At the revTPSS level, MnAg9Au2 (No. 123) (on the lattice of MnPd9Au2) shows a magnetic moment of 0.33 μB/atom. At the PBEsol level, FeCuSb2O6 (R3) (on the lattice of FeCuBi2O6) shows a magnetic moment of 0.49 μB/atom. At the r²SCAN+rVV10 level, I-42d ZnSiAs2(100) on Pmc21 InGaN2(100) [wurtzite (11-20)] shows a work of separation of 1.39 J/m², a shortest distance across of 1.91 Å and an interface dipole of 0.84 eV. At the r²SCAN+rVV10 level, LiAsSe2 (No. 166) shows a density of 4.92 g/cm³, an energy above competing phases of 56 meV/atom and a cohesive energy of 3.11 eV/atom.